First-principles data

* LiHfSnS4 (#74): r2SCAN electric field gradient Vzz at Li -0.02 ×10²¹ V/m², electric field gradient Vzz at Hf -9.03 ×10²¹ V/m², quadrupole asymmetry parameter for hafnium 0.00, unsigned quadrupole coupling constant (QCC) of Hf 736 MHz, highest nuclear quadrupole resonance frequency of hafnium 158 MHz, electric field gradient Vzz at Sn 2.14 ×10²¹ V/m²